Calculated properties

r2SCAN+U+rVV10 run on Rb3CuMn2Br9 [P-3m1] finished: Cu 3d partial density of states at the Fermi level per eV per Cu atom = 0.78, Mn 3d partial density of states at the Fermi level per eV per Mn atom = 0.074, Br 4p partial density of states at the Fermi level per eV per Br atom = 0.12
HSE06 run on YNiSb [F-43m], Sn_Sb defect finished: transition level ε(0/-1) measured from the VBM = 0.02 eV, transition level ε(0/-1) measured down from the CBM = 0.42 eV
PBEsol+DMFT at 600 K run on Ba3RuNb4O15 [P4/mbm], double counting: following, bands: pbesol, kelvin: 600 finished: magnetic-ion share of the DMFT DOS at the gap edge where that share is smaller (0 if gapless or if a wide band sets the gap) = 0.00 %
r2SCAN run on Sc2InYN4 [Cmmm] finished: ρ_calc = 5.755 g/cm³, avg. NN distance rNN = 2.315 angstrom, length of lattice vector a = 6.519 angstrom, lattice parameter b = 9.379 angstrom, lattice constant c = 3.300 angstrom, mean distance d_avg of the 6 nearest atoms from the Y site = 2.334 angstrom